According to HSE06, Sn2Pb3Se2Te3 [R3m, #160] has a calculated E_gap of 0.47 eV.